At the r2SCAN meta-GGA level, Rb2Cd2SbBi (No. 99) shows a G_VRH of 11.09 GPa, a Hill-averaged Young's modulus of 28.32 GPa, a second-order elastic constant C11 of 44.55 GPa, a second-order elastic constant C12 of 11.41 GPa, a second-order elastic constant C13 of 12.88 GPa and a second-order elastic constant C33 of 29.94 GPa.
According to HSE06 hybrid DFT, ZnBe5N4 (R3m) has a theoretical band-gap energy of 3.44 eV.
At the r2SCAN meta-GGA level, Ba2Sc2(B2O5)(BO3)2 (No. 15) shows a highest longitudinal-optic (LO) polar mode frequency of 1437 cm⁻¹.
According to HSE06+SOC, electrons in SnNbF7 (No. 11) (remark: The electrons are so heavy that they may hop rather than move in bands, which the calculation assumes) has a thermoelectric power at 600 K and a carrier density of 1e+18 cm⁻³ of -816 μV/K, a thermoelectric power at 600 K and a carrier density of 1e+19 cm⁻³ of -618 μV/K, a thermoelectric power at 600 K and a carrier density of 1e+20 cm⁻³ of -419 μV/K and a thermoelectric power at 600 K and a carrier density of 1e+21 cm⁻³ of -223 μV/K.
According to r²SCAN+rVV10, In2SiF6 (No. 69) has a vibrational Helmholtz energy A_vib at 50 K of 54 meV/atom, a vibrational Helmholtz energy A_vib at 100 K of 50 meV/atom, a vibrational Helmholtz energy A_vib at 200 K of 32 meV/atom, a vibrational Helmholtz energy A_vib at 298 K of 6 meV/atom, a vibrational Helmholtz energy A_vib at 600 K of -111 meV/atom and a vibrational Helmholtz energy A_vib at 1000 K of -323 meV/atom.
According to r²SCAN+rVV10, Ba2SrSb2 (No. 14) has a principal component of the electric field gradient at the strontium site of 4.13 ×10²¹ V/m², an asymmetry parameter η of the Sr EFG tensor of 0.31, a magnitude of CQ(Sr) of 30.5 MHz and a highest-frequency Sr NQR line of 5.04 MHz.
According to r2SCAN meta-GGA, Ti2Ru3Si (No. 65) has a Ti 3d contribution to N(EF) in states per eV per Ti atom of 0.25, a Ru 4d contribution to N(EF) in states per eV per Ru atom of 0.054 and a Si 3p contribution to N(EF) in states per eV per Si atom of 0.018.
According to DD-PBE0, ScAl3N4 (No. 38) (at 8 GPa) has a theoretical band-gap energy of 4.32 eV.
According to r2SCAN meta-GGA, Ba3Hf2ZrO9 (P-3m1) (at 300 K) has a κL ∥ a (within one 100 nm grain) of 4.7 W/(m K), a lattice thermal conductivity along the b axis within a single 100 nm grain of 4.7 W/(m K) and a c-axis lattice thermal conductivity of a single 100 nm grain of 4.5 W/(m K).
According to HSE06 hybrid DFT, AgBiCr4O14 (No. 79) has a high-frequency relative permittivity of 4.37, a RI of 2.09, a birefringence δ of 0.169, a below-bandgap Fresnel reflectance of 0.124 and an optical polarizability of 37.1 Å³ per formula unit.
According to r²SCAN+U, Fe2B2O5 (No. 2) has a maximum atomic magnetic moment μ_max of 3.43 μB, a μ_0M_s of 0.00 T and an energy by which FM order is favored over the best competing order of -4 meV per magnetic atom.
At the r²SCAN+rVV10 with HSE06 band edges level, a film of Cd(0001) on C(110) (diamond type) shows an electron Schottky barrier of 4.01 eV.
At the PBEsol+DMFT level, SrNiSi3 (I4mm) shows a largest lasting magnetic moment of any d shell in the paramagnetic regime of 0.027 μB, a largest instantaneous d-electron local moment of 0.958 μB and a quasiparticle mass enhancement factor m*/mb of 1.049.
According to r2SCAN meta-GGA, the (010) facet of TiCoB3 (No. 63) (outermost layer Co, subsurface B) has an electron work function of 5.01 eV.
At the Eliashberg theory (on r²SCAN's linear response, with PBEsol's spin-orbit correction) level, NbW4 (No. 12) shows a linear specific heat coefficient γel (r2SCAN, incl. any SOC correction) of 5.03 mJ/(mol K²), an anisotropic Eliashberg Tc (r2SCAN, with any spin-orbit correction) of 0.0 K, an electron-phonon mass enhancement parameter λ of 0.19, a r2SCAN-based isotropic Migdal–Eliashberg critical temperature corrected for spin-orbit interaction where applicable of 0.0 K, a product λ⟨ω²⟩ of EPC constant and mean square phonon frequency in r2SCAN, with any SOC correction of 91 meV² and an α²F-weighted log-average phonon energy from r2SCAN, including any correction for SOC of 19.6 meV.
At the GGA-PBEsol level, In2O3 (Pbcn) (+3% biaxial strain in the (001) plane) shows a lowest optical-branch frequency at the BZ center (negative for an imaginary mode) of 94.98 cm⁻¹.